Calculated properties

Calculations on ordered Bi2Te1.5S1.5 [R3m] with r2SCAN with the gap of HSE06, with independent particles yield a k (film, λ = 193 nm) of 1.54 and a film refractive index at 193 nm of 0.82.
Calculations on ordered IrGa0.5Al0.5 [Fm-3m] with r2SCAN+rVV10, with independent particles yield a k (film, λ = 193 nm) of 1.28, a film refractive index at 193 nm of 2.55 and a thickness giving an optical density (OD) of 3 at a wavelength of 193 nm of 81 nm.
With r2SCAN, with independent particles, we obtain for Fe13Co2 [C2/m] a k (film, λ = 193 nm) of 1.61, a film refractive index at 193 nm of 0.82 and a thickness giving an optical density (OD) of 3 at a wavelength of 193 nm of 71 nm.